Q: What does r2SCAN+rVV10 give for C7H8ClNO6 in #2?
A: The energy separation ΔE to the next valence band is 0.00 eV.

Q: What does DFT (r2SCAN) give for AlHf2Ir2 in #71?
A: The partial DOS of Hf 5d states at E_F per eV and Hf atom is 0.85, the partial DOS of Ir 5d states at E_F per eV and Ir atom is 0.30 and the partial DOS of Al 3p states at E_F per eV and Al atom is 0.34.

Q: What does hybrid DFT (HSE06) give for CuHo3S7Si in #173 (remark: 4f levels left out)?
A: The theoretical smallest direct band-gap energy E_g,dir is 3.01 eV.

Q: What does DFT (r2SCAN) give for AlCaMgSi2 in #119 (same cell size and shape as CaMgGa2Al)?
A: The density of electronic states g(E) within roughly 0.2 eV on either side of the Fermi level is 0.348 states/eV per atom, the orientationally averaged unscreened plasma frequency is 4.841 eV, the bare in-plane plasma frequency ω_p,ab is 3.650 eV, the bare c-axis plasma frequency ω_p,c is 6.607 eV, the directionally averaged resistivity–mean free path product is 15.67 10⁻¹⁶ Ω m² and the ρλ perpendicular to the c-axis is 25.37 10⁻¹⁶ Ω m².